Simulation summary

Crystal, Symmetry, System, Method, Remark, Result
1L-SnSe2 in contact with As(0001), -, -, r2SCAN+rVV10, -, work of adhesion W_adh for rigid separation 0.388 J m⁻²; monolayer–substrate separation 2.699 Å; contact work function 4.613 eV; vacuum-level shift ΔE_vac upon sheet adsorption 0.488 eV
CoMgF5, No. 71, -, r2SCAN+U, -, avg. Bader charge (Mg) 1.82 e; avg. Bader charge (Co) 2.04 e; avg. Bader charge (F) -0.77 e
ZnCuTe2, No. 122, -, r2SCAN+rVV10, -, reflectance at a wavelength of 450 nm 17 %; reflectance at a wavelength of 550 nm 8 %; reflectance at a wavelength of 633 nm 5 %; reflectance at a wavelength of 650 nm 10 %
CoMoB, No. 62, dilute Al impurity, r²SCAN, it replaces Mo, enthalpy of dissolution per solute atom at saturation 1.35 eV; misfit volume ΔV -1.0 Å³ per solute atom
NpRb3Cs2O6, No. 12, -, r²SCAN, -, avg. Bader charge (Cs) 0.83 e; avg. Bader charge (Rb) 0.84 e; avg. Bader charge (Np) 2.85 e; avg. Bader charge (O) -1.17 e
CaAl, Cmcm, -, r²SCAN, -, PDOS(EF) of calcium 3d orbitals per eV per atom of Ca 0.36; PDOS(EF) of aluminum 3p orbitals per eV per atom of Al 0.44
ordered Ba0.25Sr0.5Ca0.25O, No. 65, "-2.4% biaxial strain in the (001) plane, other dimensions held", HSE06, -, calculated band-gap energy 4.14 eV
Ca5In2, R-3m, -, r²SCAN, -, incompressibility 29 GPa